Computed values

Task: estimate the r2SCAN result for HfAg2Zn3 (P6/mmm, #191).
Answer: electronic density of states at the Fermi level N(EF) 0.30 per eV per atom

Task: estimate the r2SCAN result for MoMnAlC (P-3m1, #164).
Answer: electronic density of states at the Fermi level N(EF) 0.34 per eV per atom

Task: estimate the r2SCAN result for HfZr2Si2 (P4/mbm).
Answer: electronic density of states at the Fermi level N(EF) 0.72 per eV per atom

Q: What does r2SCAN give for CaLa5Al3 (P63/mcm)?
A: The electronic density of states at the Fermi level N(EF) is 0.97 per eV per atom.

Q: What does r2SCAN give for AgSeF6 (P312)?
A: The electronic density of states at the Fermi level N(EF) is 0.27 per eV per atom.

Task: estimate the r2SCAN result for Au7Zn2Ga2 (C2/m, #12).
Answer: electronic density of states at the Fermi level N(EF) 0.28 per eV per atom

Task: estimate the r2SCAN result for MgRhGa (P-6m2, #187).
Answer: electronic density of states at the Fermi level N(EF) 0.31 per eV per atom

Q: What does r2SCAN give for cubic nickel diphosphide?
A: The electronic density of states at the Fermi level N(EF) is 0.059 per eV per atom.